First-principles data

ordered CGe0.5Si0.5 (R3m) by r²SCAN → DOS within ~0.2 eV of EF 0.194 states/eV per atom
Al1 Fe1 Mn1 Pt1 (F-43m) by WC → DOS within ~0.2 eV of EF 0.647 states/eV per atom, mean Fermi velocity ⟨vF⟩ 1.476 10⁵ m/s, degree of spin polarisation around EF 80.53 %, largest atomic spin magnetic moment 2.934 μ_B